Calculated properties

Ba2 O6 W1 Y1 (space group R-3m) | r2SCAN+U | Neel temperature 11 K | mean field temperature 16 K | Curie Weiss temperature -2.6 K | magnon bandwidth 12 meV | fastest magnon speed 5.1 km/s | slowest magnon speed 2.7 km/s
Ag2 Fe1 Y5 (space group Pbam) | r2SCAN | Neel temperature 50 K | mean field temperature 75 K | Curie Weiss temperature 0.45 K | magnon bandwidth 28 meV | slowest magnon speed 4.0 km/s